We ran WC on Co2PbSn3 [Fmm2] and found that its average DOS within approximately ±0.4 eV of the Fermi level is 0.663 states/eV per atom.